DFT results

## Lu2ZrN2 (R-3m)
rVV10 results
unit cell volume (hexagonal axes, 15 atoms): 242.0 Å³
volume per atom: 16.14 Å³

## Ba$_3$ZrTi$_2$O$_9$ (Amm2, no. 38)
rigid-ion Morse (force field) results
remark: doubtful
cell volume: 406.1 Å³
number of atoms in the cell: 30
volume per atom: 13.54 Å³